Calculated properties

With r2SCAN, we obtain for MnTi4N5 in #129 a volume of the unit cell (Z = 2) of 190.0 Å³. Calculations on TiMoPt4Ag2 in #115 with SevenNet-0 (machine-learned potential) yield a volume of the unit cell (8 atoms) of 127.7 Å³. Calculations on ScO(OH) in #87 with r2SCAN+rVV10 yield a volume of the unit cell of 380.8 Å³, a number of formula units Z of 8 and a volume per atom of 11.90 Å³. With SevenNet-0 (machine-learned potential), we obtain for Ca2Zn3SSe4 in #160 a volume of the unit cell (hexagonal axes, Z = 3) of 820.0 Å³. Calculations on Sr16Zr7PoO32 in #2 with r2SCAN0 yield a volume of the unit cell of 863.5 Å³, a number of atoms in the cell of 56 and a volume per atom of 15.42 Å³. Calculations on BaCuTeF in #129 with HSE06 yield a volume of the unit cell of 186.2 Å³, a number of formula units Z of 2 and a volume per atom of 23.28 Å³. With PBEsol, we obtain for Mg6SeS5 in Pm a volume of the unit cell of 277.2 Å³, a number of atoms in the cell of 12 and a volume per atom of 23.10 Å³. Calculations on GeBiTe2Se in C2 with r2SCAN+D3(BJ) yield a volume of the unit cell (20 atoms) of 646.5 Å³.